Calculated properties

crystal; space group; case; method; remark; result
AuSn2As3; Cc, no. 9; -; r²SCAN with spin–orbit coupling; The undoped crystal's own electrons and holes change the coefficient by 10 μV/K or more up to 10²⁰ per cm³ at 300 K, up to 10²⁰ at 600 K and up to 10²¹ at 900 K, and the second set's often at heavier doping and lower temperature too. Those values, of which some even have their sign reversed, hang on the overlap, and on giving electrons and holes the same relaxation time. r2SCAN can close a real gap. HSE06 gives these bands no gap; "Seebeck coefficient α without doping (third most conductive axis, T = 300 K) -26 μV/K; Seebeck coefficient α without doping (third most conductive axis, T = 600 K) -47 μV/K; Seebeck coefficient α without doping (third most conductive axis, T = 900 K) -63 μV/K"
Ti5Ni4P4; I4/m, no. 87; -; r²SCAN; -; ΔH_f -1.08 eV atom⁻¹
ordered ZnSe0.5S0.5; P-4m2, no. 115; temperature: 300; r²SCAN; -; lattice thermal conductivity along the c axis at room temperature (BTE, r2SCAN) 17.05 W/m·K
K5Hf3Ti4Te14; P-3m1, no. 164; -; r²SCAN; -; ΔH_f -1.03 eV atom⁻¹
ZrWS4; P2/m; -; rev-vdW-DF2; -; incompressibility 46 GPa
Cs2Y2MgZnSe6; Amm2, no. 38; -; r²SCAN; -; "hole effective mass (harmonic mean over directions) 0.600 m_e; highest Γ-point phonon frequency of the simulation cell 342.9 1/cm; mixing energy relative to CsYZnSe3 and CsYMgSe3 in the Cmcm structure 0.711 meV/atom"
La3AgSnS7; P63; holes; HSE06 with spin–orbit coupling; -; "maximum PF/τ at room temperature 7.5 ×10¹⁰ W/(m K² s); maximum PF/τ at 600 K 15 ×10¹⁰ W/(m K² s); maximum PF/τ at 900 K 18 ×10¹⁰ W/(m K² s)"
P42/mnm MgF2(101) on Pnma GeS(100); -; -; r²SCAN+rVV10; -; "W_sep 0.283 J/m²; shortest nearest-neighbor distance across the interface 2.89 angstrom; dipole potential step across the interface 0.0848 eV"
CaRh3SnGe; P-6m2; -; r²SCAN; -; "EFG V_zz (Sn) -14.3 ×10²¹ V/m²; electric field gradient asymmetry η at the tin nucleus 0.00; EFG V_zz (Ge) -10.3 ×10²¹ V/m²; electric field gradient asymmetry η at the germanium nucleus 0.00; absolute value of eQV_zz/h at the germanium nucleus 48.8 MHz; highest-frequency Ge NQR line 8.13 MHz"
Au(100)/Sr2In2O5(100); -; -; r²SCAN+rVV10 with HSE06 band edges; this method failed a lab check: a barrier's change between two metals on one substrate; "n-type SBH 1.86 eV; p-type SBH 0.436 eV"
Sc5ZrN6; C2/m, no. 12; -; r²SCAN; metallic, and in good metals electrons carry most of the heat; "κ_el at room temperature from the Wiedemann–Franz relation 64 W/m·K; Pugh ratio (K/G) 1.28; longitudinal sound velocity v_L 9.69 km/s; shear sound velocity 5.99 km/s; v_m 6.60 km/s; Debye characteristic temperature 872 K; theoretical minimum κ_L 2.4 W/m·K"
Li5Pd; P-62m, no. 189; -; optB88-vdW; -; average volume per atom 15.8 Å³ per atom
LiCuHfBr6; R3, no. 146; -; r²SCAN+D3(BJ); -; softest optical mode frequency at q = 0 (negative if unstable) 49.51 1/cm
eta-W6Co6C; -; interchange of one Co atom and one W atom, charge: 0; r²SCAN; -; antisite pair formation energy (nearby sites) 1.83 eV
La2MgPd4Ga3; P-4m2, no. 115; -; r²SCAN; -; "Bader volume averaged over La sites 22.6 Å^3; Bader volume averaged over Mg sites 6.7 Å^3; Bader volume averaged over Pd sites 24.1 Å^3; Bader volume averaged over Ga sites 17.2 Å^3"
As2Te3(201)/SrO(100) interface; -; -; r²SCAN+rVV10; -; "W_sep 0.32 J/m²; shortest nearest-neighbor distance across the interface 2.85 angstrom; dipole potential step across the interface 0.84 eV"
CoNi7Si8; P-1, no. 2; neutral Ni vacancy (V_Ni), Ni-rich; r²SCAN; -; formation energy 2.08 eV
BaMgIr; P4/nmm, no. 129; -; r²SCAN; -; "absorption cross section per unit volume of a small sphere in water from 400 to 700 nm 17 μm²/μm³; absorption cross section per unit volume of a small sphere in water from 700 to 1350 nm 6.5 μm²/μm³"
FeB-type LaSi; Pnma; -; r²SCAN; without LO-TO splitting; maximum zone-center phonon frequency (no LO-TO splitting) 300 1/cm
Na2Cu2ZrS4; C2/m, no. 12; S-site N (N_S), site 4i at 0.49 0 0.25, in the growth that favours it most; r²SCAN with HSE06 band edges; further charges may be stable; energy of formation for net charge -1 with the electron chemical potential at the VBM 2.31 eV
Ag3BiCd2O6; C2/m, no. 12; at 300 K; r²SCAN; -; "v_median of heat carriers along the axis of smallest κ 1.5 km/s; median relaxation time τ of the heat carriers in the most thermally resistive direction 10 ps"
Ag3In2(AsO4)3; C2/c, no. 15; -; r²SCAN; -; CBM effective mass 0.32 m_e
CrFe3; Fm-3m; -; r²SCAN; -; Fermi-level density of states 0.76 per eV per atom
Lu4S3O4; Amm2, no. 38; on the lattice of Y4S3O4; r²SCAN; without LO-TO splitting; maximum zone-center phonon frequency (no LO-TO splitting) 546 1/cm
C14H18Ag2Br4N2; P2_1/c, no. 14; -; r²SCAN+rVV10; -; "Ag 4d electron count per atom (filled states) 9.9; silver 4d band centre (filled states only, valence band top at zero) -1.94 eV; C 2p electron count per atom (filled states) 2.7; carbon 2p band centre (filled states only, valence band top at zero) -5.77 eV; N 2p electron count per atom (filled states) 2.5; nitrogen 2p band centre (filled states only, valence band top at zero) -6.55 eV"
Ba2NiZn4; I4/mmm; -; r²SCAN; -; "elastic tensor component C11 95.0 GPa; elastic tensor component C12 7.5 GPa; elastic tensor component C13 16.4 GPa; elastic tensor component C33 59.7 GPa; elastic tensor component C44 4.0 GPa; elastic tensor component C66 17.3 GPa"
Sn4SSe2Te; C2/m, no. 12; on the lattice of Pb4SSe2Te; PBEsol; -; theoretical E_g 0.00 eV
C5H8N2; P2_1/c, no. 14; -; r²SCAN+rVV10; -; "E_above_hull 145 meV/atom; E_coh 4.55 eV atom⁻¹; density ρ 1.24 g/cm3"
CsCu3O2; P-3m1, no. 164; -; r²SCAN; -; "frequency of the strongest IR mode 569 1/cm; infrared intensity I_IR of the strongest IR-active phonon 536 km/mol; total intensity of the IR-active modes 721 km/mol; maximum polar-mode LO frequency ω_LO 640 1/cm"
D022 NbAl3; I4/mmm, no. 139; mobile electrons; HSE06 with spin–orbit coupling; -; "thermopower at room temperature for a doping level of 1e+18 cm⁻³ -6 μV/K; thermopower at room temperature for a doping level of 1e+19 cm⁻³ -6 μV/K; thermopower at room temperature for a doping level of 1e+20 cm⁻³ -6 μV/K; thermopower at room temperature for a doping level of 1e+21 cm⁻³ -14 μV/K"
Sc4N2Te3; Pnma, no. 62; +3% uniaxial strain along [100]; HSE06; -; "unit cell dimension a 7.025 angstrom; b-axis length 11.14 angstrom; c 10.50 angstrom; density ρ 4.773 g/cm3; average nearest-neighbor distance ⟨d_NN⟩ 2.335 angstrom; shortest bond length from Sc to its first coordination sphere 2.018 angstrom"
CaCuO2; Cmcm; at 600 K; r²SCAN; -; "median velocity of phonons carrying heat along the best-conducting direction 3.6 km/s; τ_median of heat carriers along the axis of largest κ 1.7 ps"